We ran G0W0@r2SCAN, before the exciton on NaB₂CN in Pbcm and found that its calculated band gap by G0W0, before the exciton is 2.01 eV.